Crystal & Symmetry & Theory & Result \\
\hline
orthorhombic dilithium tetrachlorozincate (Li$_{2}$ZnCl$_{4}$) & Pmn2$_{1}$ & r2SCAN+rVV10, for one domain at 0 K & absolute c-axis piezoelectric strain coefficient d$_{33}$ 14.9 pC/N \\
chalcopyrite BeCN$_{2}$ & I-42d & r2SCAN, for one domain at 0 K & absolute c-axis piezoelectric strain coefficient d$_{33}$ 0.0 pC/N \\
hexagonal BBaNdO$_{4}$ & P-62m & r2SCAN, for one domain at 0 K & absolute c-axis piezoelectric strain coefficient d$_{33}$ 0.0 pC/N \\
monoclinic F$_{6}$Rb$_{3}$Tb & P2$_{1}$/c & a symmetry test for piezoelectricity & absolute c-axis piezoelectric strain coefficient d$_{33}$ 0.0 pC/N; highest piezoelectric coupling k² for thickness-longitudinal vibration 0.0 %; largest d$_{33}$ over all crystal orientations 0.0 pC/N; piezoelectric coefficient e$_{33}$ along the direction of its maximum 0.00 C/m2; largest thin-film transverse piezoelectric coefficient e31,f 0.00 C/m2; largest g$_{33}$ over all crystal orientations 0 mV m/N \\
tetragonal Cl$_{4}$ORbTa & P4 & r2SCAN+rVV10, for one domain at 0 K & absolute c-axis piezoelectric strain coefficient d$_{33}$ 29.0 pC/N \\
Ba3Ga3TaSi2O14 & P321 & r2SCAN, for one domain at 0 K & absolute c-axis piezoelectric strain coefficient d$_{33}$ 0.0 pC/N \\
trigonal GaNOZn & P3m1 & r2SCAN, for one domain at 0 K & absolute c-axis piezoelectric strain coefficient d$_{33}$ 5.4 pC/N \\
Li2BeCl4 & I-42m & r2SCAN, for one domain at 0 K & absolute c-axis piezoelectric strain coefficient d$_{33}$ 0.0 pC/N \\